Sc2MoO6 (P42/mnm) was studied in AMSET without the carriers' screening of phonons (r2SCAN's bands fitted to HSE06's, with spin-orbit coupling), where its POP share of the total electron scattering rate at 900 K (pure crystal) equals 99 %, its AMSET n-type PF_best/PF_worst at 900 K and the optimal doping for the best axis equals 1.7, its AMSET-calculated best-axis power factor (PF) at 900 K, maximized over electron concentration equals 3.0 μW/(cm K²), its σ (AMSET, n$_{e}$ = 10¹⁹ cm⁻³, T = 900 K) equals 1 S/cm and its μ$_{n}$ from AMSET at 900 K and 10¹⁹ electrons/cm³ equals 1 cm²/Vs.